According to r²SCAN, PdRh2Sr8 (P-1) has a ΔE_hull of 51 meV per atom, a cohesive energy (E_coh) of 2.88 eV/atom, a total density of states (TDOS) at EF of 0.56 per eV per atom, a bare Sommerfeld coefficient of 14.5 mJ/(mol K²) and a mass per unit volume of 3.80 g/cm³.